At the DFT-r2SCAN level, ErCuGe (P63mc) shows a cell volume (Z = 2) of 109.0 Å³ and a volume per atom of 18.17 Å³.
According to DFT-HSE06, LaYTa2O8 (C2) has a unit cell volume of 311.4 Å³, a number of formula units Z of 2 and a volume per atom of 12.98 Å³.
At the r²SCAN+rVV10 level, Cu2MgGeTe4 (I-42m) shows a unit cell volume (16 atoms) of 449.0 Å³.
According to PET-OMat-S+D3(BJ) (machine-learned potential), perovskite KNiF3 (Pm-3m) has a cell volume (5 atoms) of 65.86 Å³.
According to DFT-PBEsol, LuSe2 (Pmmn) has a unit-cell volume of 126.9 Å³ and a number of atoms in the cell of 6.
According to PET-MAD-S 1.6+D3(BJ) (machine-learned potential), In2GaAl3N6 (Cm) has a cell volume V (Z = 2) of 288.7 Å³.
At the r²SCAN+D3(BJ) level, TaNbW2Se6S2 (Pm) shows a cell volume V of 248.4 Å³ and a number of formula units Z of 1.
At the PET-MAD-S 1.6 (machine-learned potential) level, Cu4BiAs2PS4 (Pm) shows a unit cell volume (12 atoms) of 239.7 Å³.
At the DFT-r2SCAN level, TiIn3 (I4/mmm) shows a unit cell volume (8 atoms) of 168.1 Å³.
According to DFT-r2SCAN, Sr3Au4Si4 (Immm) has a volume of the conventional unit cell of 489.3 Å³ and a number of atoms in the cell of 22.
According to BEEF-vdW, Ag2SiS3 (Cc) has a cell volume V (24 atoms) of 534.3 Å³ and a volume per atom of 22.26 Å³.
At the r²SCAN+U level, CsCoI3 (Pm-3m) shows a conventional cell volume (5 atoms) of 187.5 Å³ and a volume per atom of 37.49 Å³.
According to r²SCAN+U, K3Cu2NiF9 (C2) has a unit-cell volume (Z = 2) of 393.0 Å³.
According to DFT-r2SCAN, NiRhP (P-62m) has a volume of the unit cell of 106.5 Å³, a number of atoms in the cell of 9 and a volume per atom of 11.83 Å³.
At the MACE-MPA-0 (machine-learned potential) level, ZrMoSi4 (P2) shows a unit cell volume (Z = 3) of 269.6 Å³ and a volume per atom of 14.98 Å³.
According to HSE06+D3, C20H28Se4 (P-1) has a volume of the conventional unit cell (Z = 1) of 520.5 Å³.
According to DFT-r2SCAN, AgGa5Al2 (P1) has a volume of the unit cell (Z = 1) of 141.4 Å³.
According to LAK, cubic Laves phase ScCo2 has a cell volume (Z = 8) of 351.8 Å³ and a volume per atom of 14.66 Å³.
At the PET-OMAD-S (machine-learned potential) level, Y2Cu4Sb5 (I4/mmm) shows a cell volume of 456.5 Å³ and a number of atoms in the cell of 22.
At the DFT-r2SCAN level, YNi5B2 (Immm) shows a cell volume V (16 atoms) of 176.3 Å³.
At the r²SCAN+U level, Sr4Cu2O7 (Cmmm) shows a volume of the unit cell (Z = 2) of 429.8 Å³ and a volume per atom of 16.53 Å³.
According to r²SCAN+rVV10, Nowotny–Juza LiCdAs has a cell volume of 244.1 Å³ and a number of atoms in the cell of 12.
According to r²SCAN+U, CsCuO2 (Cmcm) has a conventional cell volume of 350.6 Å³ and a number of atoms in the cell of 16.
At the PET-MAD-S 1.6 (machine-learned potential) level, CsRbV2N4 (F-43m) shows a unit cell volume of 566.4 Å³ and a number of atoms in the cell of 32.